Task: estimate the DFT-PBEsol result for B2 rhodium aluminide.
Answer: DOS near E_F (about ±0.4 eV) 0.284 states/eV per atom, intraband plasma frequency ω_p (isotropic average) 4.922 eV and orientationally averaged ρλ figure of merit 16.99 10⁻¹⁶ Ω m²

Task: estimate the WC result for Pb5Ge11 (P3m1).
Answer: DOS near E_F (about ±0.4 eV) 0.235 states/eV per atom

Task: estimate the DFT-PBE result for a neutral Pd-on-Zn antisite (Pd_{Zn}) (next to 8 Cd, 2 Pt and 2 Zn) in PdPtCd4Zn2 (Pmm2) (32-atom cell).
Answer: DOS near E_F (about ±0.4 eV) 0.342 states/eV per atom

Task: estimate the AM05 result for a Cd dopant on a Cu site (Cd_{Cu}) in AgCu (P4/nmm) (25% Cd).
Answer: DOS near E_F (about ±0.4 eV) 0.285 states/eV per atom

Task: estimate the DFT-PBEsol result for A15 Mo3Ge.
Answer: DOS near E_F (about ±0.4 eV) 0.505 states/eV per atom, Voigt–Reuss–Hill shear modulus 128.0 GPa, Hill Young's modulus E_H 329.4 GPa, c11 470.0 GPa, c12 152.0 GPa and c44 110.6 GPa

Q: What does vdW-DF-cx give for TaNbAsP (Imm2)?
A: The DOS near E_F (about ±0.4 eV) is 0.230 states/eV per atom.

Q: What does DFT-PBE give for a neutral missing Ru atom (v_{Ru}) in RuCuAl4 (R-3m) (24-atom cell)?
A: The DOS near E_F (about ±0.4 eV) is 0.391 states/eV per atom.

Q: What does DFT (r2SCAN) give for Sr2TiFeO6 (Fm-3m)?
A: The DOS near E_F (about ±0.4 eV) is 0.159 states/eV per atom, the spin polarisation of the electronic states near the Fermi level is 89.85 % and the maximum spin magnetic moment on a single atom is 3.257 μB.

Task: estimate the revPBE result for iron(II) selenide (P6_3/mmc) (no spin).
Answer: DOS near E_F (about ±0.4 eV) 1.280 states/eV per atom

Q: What does DFT-PBE give for PtIn2 (Fm-3m)?
A: The DOS near E_F (about ±0.4 eV) is 0.422 states/eV per atom.

Q: What does DFT (r2SCAN) give for VMo2B6 (R-3m)?
A: The DOS near E_F (about ±0.4 eV) is 0.440 states/eV per atom.

Q: What does WC give for Mg3AlSi8 (R-3m) (remark: doubtful)?
A: The DOS near E_F (about ±0.4 eV) is 0.236 states/eV per atom.

Task: estimate the DFT (LDA) result for Sn3Sb4 (I-43d) (at 3 GPa).
Answer: DOS near E_F (about ±0.4 eV) 0.576 states/eV per atom

Q: What does WC give for pyrite-type osmium disulfide (remark: doubtful)?
A: The DOS near E_F (about ±0.4 eV) is 0.058 states/eV per atom.

Q: What does DFT-PBEsol give for MgAgAs (F-43m)?
A: The DOS near E_F (about ±0.4 eV) is 0.116 states/eV per atom, the Voigt–Reuss–Hill shear modulus is 12.71 GPa, the Hill Young's modulus E_H is 36.10 GPa, the c11 is 78.76 GPa, the c12 is 73.57 GPa and the c44 is 31.03 GPa.

Task: estimate the DFT-PBE result for ZrNb2B6 (R-3m).
Answer: DOS near E_F (about ±0.4 eV) 0.283 states/eV per atom and ΔH_mix relative to ZrB2 (P6/mmm) and NbB2 (P6/mmm) 1.508 meV atom⁻¹